Simulation summary

Within r2SCAN+rVV10, monoclinic BaLaSb2Te6 (space group P2_1/c) is found to have an E above hull of 0.0 meV per atom, a cohesive energy of the solid of 3.70 eV atom⁻¹, a ρ of 6.30 g/cm^3 and a ΔH_f (incl. SOC) of -0.988 eV atom⁻¹.
Within r2SCAN+rVV10, monoclinic Rb3Y2NpTe6 (space group C2/m) is found to have an E above hull of 2 meV per atom, a cohesive energy of the solid of 4.18 eV atom⁻¹, a ρ of 5.31 g/cm^3 and a ΔH_f (incl. SOC) of -1.556 eV atom⁻¹.
TcC4H6S4 (space group C2/m) was studied in r2SCAN+rVV10, where its E above hull equals 132 meV per atom, its cohesive energy of the solid equals 4.40 eV atom⁻¹ and its ρ equals 2.41 g/cm^3.
Within r2SCAN+rVV10, YMnInSe3 (space group Cmcm) is found to have an E above hull of 64 meV per atom, a cohesive energy of the solid of 4.36 eV atom⁻¹ and a ρ of 5.18 g/cm^3.
rhombohedral Rb2CoPu3O12 (space group R-3m) was studied in DFT-r2SCAN, where its E above hull equals 101 meV per atom, its cohesive energy of the solid equals 5.07 eV atom⁻¹, its ρ equals 6.55 g/cm^3 and its ΔH_f (incl. SOC) equals -2.381 eV atom⁻¹.
cubic RhPTe (space group P2_13) was studied in DFT-r2SCAN, where its E above hull equals 27 meV per atom, its cohesive energy of the solid equals 4.28 eV atom⁻¹, its ρ equals 7.79 g/cm^3 and its ΔH_f (incl. SOC) equals -0.576 eV atom⁻¹.
Measurements on Ce3CuGeS7 (P63) find a density of 4.909 g/cm³ (hexagonal, calculated from X-ray cell). hexagonal Ce3CuGeS7 (space group P6_3) was studied in DFT-r2SCAN, where its E above hull equals 0.0 meV per atom, its cohesive energy of the solid equals 5.10 eV atom⁻¹ and its ρ equals 4.83 g/cm^3.
triclinic Li5Co2MnO8 (space group P1) was studied in r2SCAN+U, where its E above hull equals 10 meV per atom and its ρ equals 4.34 g/cm^3.
C7H6CdN4S2 (space group P21/c) was studied in r2SCAN+rVV10, where its E above hull equals 240 meV per atom, its cohesive energy of the solid equals 4.74 eV atom⁻¹ and its ρ equals 2.12 g/cm^3.
Within r2SCAN+U, MgCdMnF6 (space group P-31c) is found to have an E above hull of 53 meV per atom and a ρ of 4.46 g/cm^3.
monoclinic RbHgV2Br8 (space group C2/m) was studied in r2SCAN+U+rVV10, where its E above hull equals 174 meV per atom, its ρ equals 4.23 g/cm^3 and its ΔH_f (incl. SOC) equals -0.954 eV atom⁻¹.
triclinic C8H4FN3O3 (space group P-1) was studied in r2SCAN+rVV10, where its E above hull equals 382 meV per atom, its cohesive energy of the solid equals 5.25 eV atom⁻¹ and its ρ equals 1.85 g/cm^3.